With DFT-r2SCAN, we obtain for Ta$_5$Ni$_4$P$_4$ (space group I4/m, no. 87) a calculated density of 12.25 g/cm^3, an energy relative to competing phases of -68 meV atom⁻¹, a cohesive energy of 6.38 eV atom⁻¹ and an electronic DOS g(E$_F$) of 0.35 per eV per atom. Calculations on U2TaC3 (space group P-3m1) with DFT-PBE yield a calculated density of 14.25 g/cm^3, an energy relative to competing phases of 13 meV atom⁻¹, a cohesive energy of 7.74 eV atom⁻¹ and an electronic DOS g(E$_F$) of 0.99 per eV per atom. With DFT-r2SCAN, we obtain for CsTaSe3 (space group P63mc) a calculated density of 5.77 g/cm^3 and an energy relative to competing phases of 7 meV atom⁻¹. With r²SCAN+U, we obtain for AgMnF3 (space group I4/mcm) a calculated density of 5.43 g/cm^3 and an energy relative to competing phases of 32 meV atom⁻¹.